- 1T-Gd2CBr2: PBE+D3 unit cell volume (5 atoms) 120.3 Å³
- SrZrO3 (space group Cmcm): r2SCAN+rVV10 volume of the conventional unit cell (Z = 8) 552.8 Å³, volume per atom 13.82 Å³
- Si4 Ta1 W1 (space group #51): SevenNet-0 (machine-learned potential) volume of the conventional unit cell (Z = 2) 172.6 Å³
- Ge2 Mn1 Sc1 (space group #55): r2SCAN meta-GGA volume of the conventional unit cell (48 atoms) 801.1 Å³, volume per atom 16.69 Å³
- Mo1 N3 Zr2 (space group #164): DFT (PBE) unit cell volume 68.65 Å³, number of atoms in the cell 6
- Fe4 Ni1 (space group #69): r2SCAN meta-GGA unit cell volume (Z = 4) 230.4 Å³
- B4 Mg1 Si1 (space group #191): MACE-MPA-0 (machine-learned potential) volume of the unit cell (6 atoms) 53.20 Å³
- CaDy16HfSe8S19 (space group Cm): r2SCAN meta-GGA cell volume 2447 Å³, number of formula units Z 2
- HfPdSi (space group Pnma): PET-OMAD-S (machine-learned potential) unit-cell volume 189.3 Å³, number of atoms in the cell 12
- CaNi5Si3 (space group Pnma): r2SCAN meta-GGA unit-cell volume (36 atoms) 462.2 Å³
- Au1 Zn5 (space group #8): r2SCAN meta-GGA unit cell volume (12 atoms) 176.2 Å³
- Al2 Cu1 Ir1 (space group #123): PET-OMAD-S (machine-learned potential) volume of the conventional unit cell 52.54 Å³, number of atoms in the cell 4, volume per atom 13.14 Å³
- Bi3 Sb1 Se1 Te5 (space group #8): PET-MAD-S 1.6 (machine-learned potential) cell volume V (Z = 2) 692.5 Å³
- witherite (barium carbonate): r2SCAN+rVV10 cell volume V 298.2 Å³, number of formula units Z 4
- Cd2 S1 Se1 (space group #156): DFT (PBEsol) unit cell volume 105.9 Å³, number of formula units Z 1
- Al1 H1 Pb1 Sr1 (space group #164): r2SCANh conventional cell volume (Z = 2) 185.6 Å³
- HfGeO4 (hafnium germanate) (space group #115): DFT (PBE) unit-cell volume 65.34 Å³, number of atoms in the cell 6
- Cs2 Ir1 K1 O6 (space group #225): DFT-LDA volume of the conventional unit cell 662.9 Å³, number of formula units Z 4
- SrTiF6 (strontium hexafluorotitanate) (space group #166): r2SCAN meta-GGA unit cell volume (hexagonal axes) 309.8 Å³, number of atoms in the cell 24
- Ge4 Ta2 Ti1 V1 (space group #10): PET-OMat-S (machine-learned potential) conventional cell volume 139.3 Å³, number of atoms in the cell 8
- Ba5 O15 Sb2 Ta2 (space group #164): r2SCAN meta-GGA volume of the unit cell 344.9 Å³, number of atoms in the cell 24, volume per atom 14.37 Å³
- Hg4 S1 Se1 Te2 (space group #160): PET-OMat-S (machine-learned potential) unit cell volume (hexagonal axes) 788.5 Å³, number of formula units Z 3
- As1 Mn4 P3 (space group #6): r2SCAN meta-GGA conventional cell volume 112.3 Å³, number of formula units Z 1, volume per atom 14.04 Å³
- CuSiO3 (copper metasilicate) (space group #148): r2SCAN meta-GGA unit cell volume (hexagonal axes, Z = 6) 266.1 Å³, volume per atom 8.870 Å³